Simulation summary

| formula | space group | method | result |
|---|---|---|---|
| SrH2 | P42/mnm | DFT (LDA) | unit cell volume 111.7 Å³; number of atoms in the cell 6; volume per atom 18.61 Å³ |
| Bi4O5S | Cc | r²SCAN+rVV10 | cell volume 2765 Å³; number of formula units Z 16; volume per atom 17.28 Å³ |
| Pd3Al | I4/mmm | DFT-PBEsol | unit cell volume (Z = 2) 114.6 Å³; volume per atom 14.32 Å³ |
| MnV(BO3)2 | P-1 | r²SCAN+rVV10 | cell volume (Z = 1) 89.10 Å³ |